{"formula": "Ni5Mg7Y", "sg": "Imm2, no. 44", "xc": "r²SCAN", "Re(ε) at 633 nm": -6.8, "imaginary part of the relative permittivity at 633 nm": 15}
{"formula": "GaLiSiF6", "sg": "P312, no. 149", "xc": "r²SCAN", "electron mass m* in the basal (ab) plane [m0]": 0.97, "effective electron mass in the c direction [m0]": 1.6}
{"formula": "GaIn4Mg", "sg": "Pmmm, no. 47", "xc": "r²SCAN", "interband part of Im ε(ω) at a photon energy of 0.5 eV": 124, "interband part of Im ε(ω) at a photon energy of 0.75 eV": 110, "interband part of Im ε(ω) at a photon energy of 1 eV": 74, "interband part of Im ε(ω) at a photon energy of 1.25 eV": 54, "interband part of Im ε(ω) at a photon energy of 1.5 eV": 44, "interband part of Im ε(ω) at a photon energy of 2 eV": 19}
{"formula": "Np2PuScP4", "sg": "P2/m", "xc": "r²SCAN", "magnetisation μ0M [T]": 0.32}